We ran r2SCAN on Sc4SiCSb [Cmcm, no. 63] and found that its unscreened intraband plasma energy is 2.24 eV, its minimum principal-axis bare plasma energy ħω_p,min is 2.15 eV, its ħω of the lowest plasmon is 15.43 eV, its fraction of incident sunlight absorbed by an opaque specimen is 56 %, its daylight transmittance of a 10 nm film is 30 % and its width of the energy range where the principal components of Re ε differ in sign is 0.00 eV.

We ran r2SCAN on SrCaRhCu [Amm2, no. 38] and found that its unscreened intraband plasma energy is 2.21 eV, its minimum principal-axis bare plasma energy ħω_p,min is 1.98 eV, its ħω of the lowest plasmon is 6.20 eV, its Q_LSP (−ε′/ε″) at 633 nm is 0.19, its fraction of incident sunlight absorbed by an opaque specimen is 47 % and its daylight transmittance of a 10 nm film is 37 %.

We ran r2SCAN+rVV10 on Sn3PSe2 [I4/mmm, no. 139] and found that its unscreened intraband plasma energy is 4.12 eV, its minimum principal-axis bare plasma energy ħω_p,min is 2.35 eV, its ħω of the lowest plasmon is 15.89 eV, its fraction of incident sunlight absorbed by an opaque specimen is 39 %, its daylight transmittance of a 10 nm film is 10 % and its width of the energy range where the principal components of Re ε differ in sign is 0.00 eV.

We ran r2SCAN on VRh4Zn2Ga [P4/mmm, no. 123] and found that its unscreened intraband plasma energy is 3.09 eV, its minimum principal-axis bare plasma energy ħω_p,min is 2.88 eV, its ħω of the lowest plasmon is 14.09 eV, its fraction of incident sunlight absorbed by an opaque specimen is 43 %, its daylight transmittance of a 10 nm film is 13 % and its width of the energy range where the principal components of Re ε differ in sign is 0.00 eV.

We ran r2SCAN+rVV10 on RhSe [Cmcm] and found that its unscreened intraband plasma energy is 3.92 eV, its minimum principal-axis bare plasma energy ħω_p,min is 3.37 eV, its ħω of the lowest plasmon is 14.82 eV, its fraction of incident sunlight absorbed by an opaque specimen is 52 %, its daylight transmittance of a 10 nm film is 36 % and its width of the energy range where the principal components of Re ε differ in sign is 0.79 eV.

We ran r2SCAN+rVV10 on BaAu3As3 [Pm-3n, no. 223] and found that its unscreened intraband plasma energy is 3.12 eV, its ħω of the lowest plasmon is 10.60 eV, its fraction of incident sunlight absorbed by an opaque specimen is 50 %, its daylight transmittance of a 10 nm film is 24 % and its average interband contribution to Im(ε) in the 800–2500 nm range is 15.

We ran r2SCAN on Tm4RhIn [F-43m, no. 216] and found that its unscreened intraband plasma energy is 1.08 eV, its ħω of the lowest plasmon is 13.03 eV, its Q_LSP (−ε′/ε″) at 633 nm is 0.05, its fraction of incident sunlight absorbed by an opaque specimen is 43 %, its daylight transmittance of a 10 nm film is 27 % and its average interband contribution to Im(ε) in the 800–2500 nm range is 43.

When Y2Pd3AlSi4 [P-4m2, no. 115] is calculated with r2SCAN, the unscreened intraband plasma energy is 4.18 eV, the minimum principal-axis bare plasma energy ħω_p,min is 2.69 eV, the ħω of the lowest plasmon is 16.44 eV, the fraction of incident sunlight absorbed by an opaque specimen is 47 %, the daylight transmittance of a 10 nm film is 26 % and the width of the energy range where the principal components of Re ε differ in sign is 0.00 eV.

We ran r2SCAN on Pd5Cu2Ag5 [C2/m, no. 12] and found that its unscreened intraband plasma energy is 5.84 eV, its minimum principal-axis bare plasma energy ħω_p,min is 5.55 eV, its Q_LSP (−ε′/ε″) at 633 nm is 0.42, its fraction of incident sunlight absorbed by an opaque specimen is 36 %, its daylight transmittance of a 10 nm film is 30 % and its width of the energy range where the principal components of Re ε differ in sign is 0.00 eV.

When Y4CuTeSe2 [P2/m] is calculated with r2SCAN+rVV10, the unscreened intraband plasma energy is 2.92 eV, the minimum principal-axis bare plasma energy ħω_p,min is 2.48 eV, the ħω of the lowest plasmon is 15.54 eV, the Q_LSP (−ε′/ε″) at 633 nm is 0.06, the fraction of incident sunlight absorbed by an opaque specimen is 54 % and the daylight transmittance of a 10 nm film is 56 %.

We ran r2SCAN on NbVMo2 [Pmma, no. 51] and found that its unscreened intraband plasma energy is 7.24 eV, its minimum principal-axis bare plasma energy ħω_p,min is 6.18 eV, its ħω of the lowest plasmon is 11.19 eV, its Q_LSP (−ε′/ε″) at 633 nm is 0.09, its fraction of incident sunlight absorbed by an opaque specimen is 32 % and its daylight transmittance of a 10 nm film is 16 %.

We ran r2SCAN on potassium graphite (KC8) and found that its unscreened intraband plasma energy is 4.17 eV, its minimum principal-axis bare plasma energy ħω_p,min is 0.95 eV, its ħω of the lowest plasmon is 2.48 eV, its optical transparency window width ΔE above the plasmon is 0.77 eV, its Q_LSP (−ε′/ε″) at 633 nm is 3.4 and its fraction of incident sunlight absorbed by an opaque specimen is 48 %. Experimentally, it has a plasma energy of 5.8 eV (unscreened, graphite intercalation compound, EELS).